First-principles data

According to r²SCAN, hexagonal GdRh3B2 [P6/mmm, No. 191] has an electric field gradient Vzz at Gd of 24.0 ×10²¹ V/m², an electric field gradient asymmetry η at the gadolinium nucleus of 0.00, an absolute value of the nuclear quadrupole coupling constant of gadolinium of 738 MHz, a highest Gd NQR frequency of 369 MHz, an electric field gradient Vzz at Rh of 4.63 ×10²¹ V/m² and an electric field gradient asymmetry η at the rhodium nucleus of 0.71. According to r²SCAN, orthorhombic Ba5Nb2O10 [Cmc21, No. 36] has a maximum clamped-ion Pockels coefficient of 0.47 pm/V. At the r²SCAN+rVV10 with HSE06 band edges level, a Ge-on-P substitution in orthorhombic ordered InAs0.25P0.75 [Amm2, No. 38] (Wyck. 2b, frac. coords. 0.5 0 0.37) shows an unpaired-spin count for q = 0 of 1 and an unpaired-spin count for q = -1 of 0.00. At the r²SCAN+rVV10 level, rhombohedral Zr3O(0001)/hexagonal Zr(0001) shows an interface separation energy of 4.10 J/m2, a shortest interfacial contact distance of 3.16 Å and an interfacial contact potential of 0.0237 eV. According to LDA, trigonal Sr3Ga3Ge2TaO14 [P321, No. 150] has a calculated minimum vertical band gap of 3.597 eV. According to r²SCAN, monoclinic Na2ScCrS4 [P2/m, No. 10] has a mean combined spin moment of each Cr atom and the polarization it induces of 3 μB. At the r²SCAN shifted to the HSE06 gap level, monoclinic La2Ti2SiO9 [C2/m, No. 12] shows a static refractive index n(0) of 2.06, a high-frequency dielectric constant of 4.23, a real part of the complex refractive index at 589 nm of 2.11, an optical birefringence (λ → ∞) of 0.098, an optical anisotropy Δn (589 nm) of 0.109 and a constringence of 29. According to HSE06+SOC, mobile electrons in orthorhombic Sr2InAlS5 [Cmc21, No. 36] has a Seebeck coefficient (1e+18 cm⁻³ doping, 900 K) of -603 uV/K, a Seebeck coefficient (1e+19 cm⁻³ doping, 900 K) of -408 uV/K, a Seebeck coefficient (1e+20 cm⁻³ doping, 900 K) of -238 uV/K and a Seebeck coefficient (1e+21 cm⁻³ doping, 900 K) of -115 uV/K. At the HSE06+SOC level, holes in CaSnS2 [P21/m] shows a Seebeck coefficient (1e+18 cm⁻³ doping, 900 K) of 461 uV/K, a Seebeck coefficient (1e+19 cm⁻³ doping, 900 K) of 284 uV/K and a Seebeck coefficient (1e+20 cm⁻³ doping, 900 K) of 116 uV/K. At the HSE06+SOC level, mobile electrons in orthorhombic Ca2HfS4 [Cmmm, No. 65] shows a Seebeck coefficient (1e+18 cm⁻³ doping, 300 K) of -468 uV/K, a Seebeck coefficient (1e+19 cm⁻³ doping, 300 K) of -275 uV/K, a Seebeck coefficient (1e+20 cm⁻³ doping, 300 K) of -122 uV/K and a Seebeck coefficient (1e+21 cm⁻³ doping, 300 K) of -48 uV/K. Experimentally, the interface of GaN with SiC has a valence band offset of 0.48 eV (in size, (0001) face, type II, capacitance-voltage). According to HSE, cubic GaN(100) grown on SiC(100) (F-43m), lattice match 2 has a valence band offset (film relative to the substrate) of -0.37 eV. At the r²SCAN level, Cs2GeClBr5 [I4mm] shows a volume per atom of 34.6 A^3/atom.